Crystal, Symmetry, Case, Functional, Remark, Result
alpha-MnTe, P63/mmc, -, r2SCAN+rVV10, -, single-crystal elastic constant C11 91.8 GPa; single-crystal elastic constant C12 39.6 GPa; single-crystal elastic constant C13 37.2 GPa; single-crystal elastic constant C33 96.4 GPa; single-crystal elastic constant C44 26.4 GPa
MnInZrS₃, No. 63, -, r²SCAN, "metallic, and in good metals electrons carry most of the heat", B/G ratio 1.49; P-wave velocity VP 3.74 km s⁻¹; transverse acoustic velocity 2.22 km s⁻¹; Debye-averaged speed of sound 2.46 km s⁻¹; Debye temperature 263 K; minimum phonon thermal conductivity 0.59 W m⁻¹ K⁻¹
C4H7N8NaO3, P-1, -, r2SCAN+rVV10, -, distance to the convex hull 183 meV per atom; crystal binding energy relative to isolated atoms 4.54 eV per atom; volumetric mass density 1.83 g cm⁻³
C₁₄H₁₆Cu₂N₈S₄, No. 2, at 1.5 GPa, r2SCAN+D3(BJ), -, longest C bond length in the first coordination shell 1.436 Å; volumetric change -7.798 %
Nd₂ScSi₂, No. 127, (2 0 1) facet, r²SCAN, -, surface energy γ 1.25 J/m^2
MgPdSn₃, No. 12, -, r²SCAN, -, lightness (L*) 87; color coordinate a* -1; CIE 1976 b* coordinate 1; chroma C* 1
film of silver(111) on Ti-ended titanium tin carbide (0001), -, -, r2SCAN+rVV10, -, "interfacial cleavage energy 3.33 J/m^2; min(W_sep, 2γ_metal) 2.48 J/m^2; θc 0 deg; interfacial separation 2.47 Å"
In0.933B0.067As, F-43m, random alloy, r2SCAN+rVV10, -, volume per atom 26.9 Å3/atom
Nb₂PtSi₂, No. 12, "Au_Pt center, 1 out of 6", HSE06, -, D(E) averaged from about 0.4 eV below to about 0.4 eV above EF 0.313 states/eV per atom
Zr₂Ni₃CuAl₂, No. 156, -, r²SCAN, -, single-crystal elastic constant C11 270 GPa; single-crystal elastic constant C12 107 GPa; single-crystal elastic constant C13 95.8 GPa; single-crystal elastic constant C33 255 GPa; single-crystal elastic constant C44 65.8 GPa; single-crystal elastic constant C14 2.5 GPa
Au₃Sn₂Ge, No. 36, -, r²SCAN, -, maximum ρλ over the transport axes 20.4 ×10⁻¹⁶ Ω m²
RbLi₂BrCl₂, No. 71, under uniaxial strain of +0.8% in the [010] direction, SevenNet-l3i5 (machine-learned potential), -, volume per atom 25.5 Å3/atom
Ba₂GdNbO₆, No. 87, -, r2SCAN+D4, -, magnetic moment 0.70 μB per atom
RbAg₂Cl₃, No. 71, -, r2SCAN+rVV10, -, "b-axis hole mass mh,b 0.43 mₑ; hole mass along the a-axis 5.8 mₑ; hole effective mass along the c axis 32 mₑ"
Ca₄PbTe₅, No. 139, -, r²SCAN, -, lowest Γ-point phonon frequency excluding acoustic modes (imaginary reported as negative) 29.16 1/cm
TaRuRhGa, I-4m2, -, r²SCAN, -, DOS at the Fermi level 0.26 per eV per atom